First-principles data

r2SCAN gives Fe3Co10Pt [P3m1] (remark: another spin order may be lower) a magnetic moment of 25.65 μB/formula unit.
r2SCAN gives Co₂GaAl [Fm3̄m] a magnetic moment of 0.00 μB/formula unit.
r2SCAN gives Ti₃GeSi₂ [Pnma] a net magnetic moment of 0.00 μB/formula unit.
r2SCAN gives manganese distannide [I4/mcm] (remark: other calculations of this phase find no net moment) a net magnetic moment of 3.43 μB per formula unit.
r2SCAN predicts that pseudowollastonite-type barium germanate [C2/c] has a magnetic moment of 0.00 μB/formula unit.
MS2 predicts that Cr2GeC MAX phase [P63/mmc] has a total spin moment of 1.9 μB per formula unit.
PBEsol predicts that CrCoCuSn [P4/nmm] (remark: another spin order may be lower) has a magnetic moment of 3.64 μB per formula unit.
HSE06 gives LiGdMgSiO4F2 [I41/acd] (remark: the magnetic order is undecided) a net moment of 0.00 μB/formula unit.
r2SCAN predicts that NaSi₂H [P3m1] has a net magnetic moment of 0.00 μB per formula unit.
r2SCAN gives TiNiRh₂ [P4/mmm] (remark: the magnetic order is undecided) a magnetic moment per formula unit of 0.00 μB.
r2SCAN predicts that tetragonal scheelite bismuth orthovanadate [I4₁/a] has a total magnetic moment of 0.00 μB/formula unit.
r2SCAN gives Ag2Rh3O8 [C2/m] a net moment per formula unit of 0.93 μB.
HSE06 predicts that ScVB2O6 [R-3] has a total magnetic moment of 2.0 μB per formula unit.
r2SCAN predicts that Sr₅Fe₂WO₁₀ [I4/mmm] has a net magnetic moment per f.u. of 0.02 Bohr magnetons.
r²SCAN+U gives Mn3SiO8 [P2/m] a magnetic moment of 0.00 μB/formula unit.
PBE predicts that Ba₃Cr₄Mn₂As₆ [Immm] has a net moment of 0.00 μB/formula unit.
r2SCAN gives Fe₈Co₂Si [C2/m] a magnetic moment of 24.35 μB/formula unit.
LDA predicts that MnFeTe₂ [P3̄m1] (remark: another spin order may be lower) has a net magnetic moment per f.u. of 4.79 Bohr magnetons.
r2SCAN gives Mn3Fe3Si2P [P-62m] a total magnetic moment of 13.97 μB/formula unit.
r²SCAN+rVV10 gives Tl3PS4 [P-1] a magnetic moment of 0.00 μB/formula unit.
PBEsol+SOC gives TaNbVO₆ [Cm] (remark: another spin order may be lower) a magnetic moment per formula unit of 3.00 μB.
r2SCAN predicts that LiAlW₂N₄ [Pnnm] has a magnetic moment of 0.00 μB/formula unit.
HSEsol predicts that Li₅InTe₄ [I4̄] has a magnetic moment of 0.00 μB per formula unit.
r2SCAN gives molybdenum disilicide [Fddd] a net magnetic moment per f.u. of 0.00 Bohr magnetons.